DFT results

cubic Co1 Cu1 In1 Ti1 [#216] | HSE | unit cell volume: 227.2 Å³ | number of atoms in the cell: 16 | volume per atom: 14.20 Å³
monoclinic Bi1 I2 Sb1 Te2 [#6] | r2SCAN+D3(BJ) | cell volume V (Z = 1): 225.0 Å³
monoclinic Co1 Dy2 Ge2 [#12] | GGA-PBE | cell volume V (Z = 4): 396.0 Å³
tetragonal Cu1 In1 Te2 [#115] | PBE+D3(BJ) | unit cell volume (4 atoms): 107.9 Å³
tetragonal Mg1 Pt2 Sc3 [#123] | vdW-DF-C09 | cell volume (6 atoms): 111.8 Å³
rhombohedral Mg1 O3 Sn1 [#161] | rigid-ion Morse (force field) | conventional cell volume (hexagonal axes, 30 atoms): 336.7 Å³
hexagonal Sb1 Sc2 Te1 [#187] | rSCAN | unit-cell volume (4 atoms): 103.9 Å³
gamma′-TaCo3 | DFT-LDA | unit cell volume (Z = 1): 45.13 Å³